First-principles data

According to r2SCAN + SOC, hole carriers in BaSr$_4$Te$_5$ (No. 139) has a thermopower at 600 K for a doping level of 1e+18 cm⁻³ of 562 uV/K, a thermopower at 600 K for a doping level of 1e+19 cm⁻³ of 365 uV/K, a thermopower at 600 K for a doping level of 1e+20 cm⁻³ of 180 uV/K and a thermopower at 600 K for a doping level of 1e+21 cm⁻³ of 56 uV/K.
At the HSE06 + SOC level, holes in CaYBiSe4 (P2/m) shows a thermopower at 600 K for a doping level of 1e+18 cm⁻³ of 645 uV/K, a thermopower at 600 K for a doping level of 1e+19 cm⁻³ of 450 uV/K, a thermopower at 600 K for a doping level of 1e+20 cm⁻³ of 273 uV/K and a thermopower at 600 K for a doping level of 1e+21 cm⁻³ of 121 uV/K.
At the r2SCAN + SOC level, electron transport in Ca$_3$Te$_2$Se (No. 71) shows a thermopower at 600 K for a doping level of 1e+18 cm⁻³ of -581 uV/K, a thermopower at 600 K for a doping level of 1e+19 cm⁻³ of -384 uV/K, a thermopower at 600 K for a doping level of 1e+20 cm⁻³ of -195 uV/K and a thermopower at 600 K for a doping level of 1e+21 cm⁻³ of -59 uV/K.
At the HSE06 + SOC level, holes in Sr3SbBO3 (P63/mmc) shows a thermopower at 600 K for a doping level of 1e+18 cm⁻³ of 714 uV/K, a thermopower at 600 K for a doping level of 1e+19 cm⁻³ of 517 uV/K, a thermopower at 600 K for a doping level of 1e+20 cm⁻³ of 327 uV/K and a thermopower at 600 K for a doping level of 1e+21 cm⁻³ of 170 uV/K.